Ge4Si3C [P3m1, no. 156]
functional: DFT-r2SCAN
calculated band gap: 0.00 eV

BaCu3 [Pmmn]
functional: DFT-r2SCAN
atomic volume: 21.3 A^3/atom

Cu2Sc3Mg [P4/mmm, no. 123]
functional: DFT-HSE06
calculated band gap: 0.00 eV

ZrHI3 [Ima2, no. 46]
functional: r2SCAN+rVV10
density-of-states mass of conduction electrons: 2.8 m_0
300 K effective density of conduction-band states NC: 1.2e+20 per cm³
gap to the next-higher conduction band: 0.06 eV
effective mass of a hole (m*h): 2.4 m_0
hole density-of-states effective mass: 3.6 m_0
effective density of states in the valence band at 300 K: 1.7e+20 per cm³

Si0.92Zr0.08Ox glass
functional: r2SCAN+rVV10
remark: a learned potential made the glass; this method failed its lab check; its conductivities tend to be low
Allen–Feldman thermal conductivity κAF at T = 100 K: 0.455 W/mK
Allen–Feldman thermal conductivity κAF at T = 150 K: 0.623 W/mK
Allen–Feldman thermal conductivity κAF at T = 200 K: 0.738 W/mK
Allen–Feldman thermal conductivity κAF at T = 250 K: 0.821 W/mK
Allen–Feldman thermal conductivity κAF at T = 400 K: 0.971 W/mK
Allen–Feldman thermal conductivity κAF at T = 500 K: 1.03 W/mK

PtSi [R-3m]
functional: DFT-r2SCAN
450 nm reflectance: 50 %
550 nm reflectance: 60 %
633 nm reflectance: 60 %
650 nm reflectance: 62 %

Sc2MgCo2 [P4/m]
functional: DFT-r2SCAN
heat of formation: -0.11 eV/atom

rocksalt calcium telluride [Fm-3m, no. 225]
functional: AMSET without the carriers' screening of phonons (r2SCAN's bands fitted to HSE06's, with spin-orbit coupling)
AMSET-calculated electron mobility μe at 900 K: 15 cm2/V·s
(S²σ)_max (n-type, T = 900 K, AMSET): 15.6 μW/(cm K²)
AMSET-predicted Seebeck coefficient α at 900 K for 10¹⁹ cm⁻³ electron doping: -427 μV K⁻¹
ZT at optimal n-type doping (T = 900 K, assumed κL): 0.79
electron mobility μe at 900 K along the second-highest-mobility axis (AMSET): 15 cm2/V·s
electron POP scattering rate at 900 K (undoped crystal): 306.1 per ps